formula, space group, system, method, result
V₀.₅Mn₀.₅B, #63, random substitutional alloy, DFT-r2SCAN, mean abs. μ_spin in V spheres 0.11 μB; mean abs. μ_spin in Mn spheres 2.22 μB
In₀.₉₃₈Rh₀.₀₆₂N, #186, random substitutional alloy, DFT-r2SCAN, mean abs. μ_spin in Rh spheres 0.28 μB
MnAl₀.₇₅Ir₀.₂₅, #123, random substitutional alloy, DFT-r2SCAN, mean abs. μ_spin in Mn spheres 3.46 μB
Mn0.75Ga0.25Pd2, Pnma, random alloy, DFT-r2SCAN, mean abs. μ_spin in Mn spheres 4.13 μB
Gd1.167Y1.833GaO6, Cmc21, random alloy, DFT-r2SCAN, mean abs. μ_spin in Gd spheres 6.84 μB
Pb₀.₉₃₈Cr₀.₀₆₂S, #225, random substitutional alloy, r2SCAN+rVV10, mean abs. μ_spin in Cr spheres 3.49 μB
LaTi₀.₂₅Co₀.₇₅O₃, #62, random substitutional alloy, r2SCAN+U, mean abs. μ_spin in Co spheres 2.68 μB; mean abs. μ_spin in O spheres 0.07 μB